Computed values

With r²SCAN, we obtain for BaP2B2O7 (space group R-3m) a lowest optical phonon at the zone centre (negative if imaginary) of 88.13 cm⁻¹, a mean lattice thermal conductivity at 300 K of 7.517 W/(m K), a lattice thermal conductivity across the c axis at 300 K of 10.13 W/(m K), a lattice thermal conductivity along the c axis at 300 K of 2.300 W/(m K) and a mean lattice thermal conductivity at 300 K with a single isotope of each element of 7.540 W/(m K).
With HISS, we obtain for WO₃ (space group P6/mmm) a lowest optical phonon at the zone centre (negative if imaginary) of -354.0 cm⁻¹.
Calculations on LaAg₂ (space group I4/mmm) with PET-OMAD-S (machine-learned potential) yield a lowest optical phonon at the zone centre (negative if imaginary) of 100.7 cm⁻¹.
Calculations on ZrNi2Si2 (space group I4/mmm) (+2.4% biaxial strain in the (001) plane, other dimensions held) with SevenNet-l3i5 (machine-learned potential) yield a lowest optical phonon at the zone centre (negative if imaginary) of 108.5 cm⁻¹.
Calculations on Cs₂NbO₃F (space group I4mm) (constrained to the Rb₂NbO₃F lattice) with PBEsol yield a lowest optical phonon at the zone centre (negative if imaginary) of -42.95 cm⁻¹, a mean electronic relative permittivity of 4.380, a long-wavelength refractive index (mean over directions) of 2.093 and a birefringence (extraordinary less ordinary index) of -0.268.
With PET-OMat-S (machine-learned potential), we obtain for Ti₂TaAl₃ (space group Cmmm) a lowest optical phonon at the zone centre (negative if imaginary) of 176.5 cm⁻¹.
With HSE06, we obtain for La₂PdIrGa₄ (space group Amm2) a lowest optical phonon at the zone centre (negative if imaginary) of 70.73 cm⁻¹.
With LDA, we obtain for LiScC (space group F-43m) a lowest optical phonon at the zone centre (negative if imaginary) of 475.2 cm⁻¹.
Calculations on stannite CuZn₂GaS₄ with r²SCAN yield a lowest optical phonon at the zone centre (negative if imaginary) of 87.36 cm⁻¹, a mean lattice thermal conductivity at 300 K of 15.69 W/(m K), a lattice thermal conductivity across the c axis at 300 K of 15.38 W/(m K), a lattice thermal conductivity along the c axis at 300 K of 16.30 W/(m K) and a mean lattice thermal conductivity at 300 K with a single isotope of each element of 15.95 W/(m K).
With PBEsol, we obtain for Li3PO4 (space group I-42m) a lowest optical phonon at the zone centre (negative if imaginary) of 240.2 cm⁻¹.
Calculations on AlAsSiS (space group P3m1) with r2SCAN+D3(BJ) yield a lowest optical phonon at the zone centre (negative if imaginary) of 85.46 cm⁻¹, a mean lattice thermal conductivity at 300 K of 33.06 W/(m K), a lattice thermal conductivity across the c axis at 300 K of 48.15 W/(m K), a lattice thermal conductivity along the c axis at 300 K of 2.872 W/(m K) and a mean lattice thermal conductivity at 300 K with a single isotope of each element of 33.40 W/(m K).
With PBEsol, we obtain for Na2BiH (space group I4mm) (remark: doubtful: two programs disagree under PBEsol) a lowest optical phonon at the zone centre (negative if imaginary) of 65.12 cm⁻¹.
With HSE06, we obtain for Ca₃Mg (space group Pm-3m) a lowest optical phonon at the zone centre (negative if imaginary) of 120.7 cm⁻¹.
With PET-OMAD-S+D3(BJ) (machine-learned potential), we obtain for In7P2As4Sb (space group R3m) a lowest optical phonon at the zone centre (negative if imaginary) of 21.98 cm⁻¹.
With PET-OMat-S (machine-learned potential), we obtain for Mn₂PtPdNi₂ (space group P4/mmm) a lowest optical phonon at the zone centre (negative if imaginary) of 75.25 cm⁻¹.
With r²SCAN, we obtain for TiGeSi₂O₈ (space group Immm) a lowest optical phonon at the zone centre (negative if imaginary) of 130.4 cm⁻¹, a mean electronic relative permittivity of 4.378 and a long-wavelength refractive index (mean over directions) of 2.092.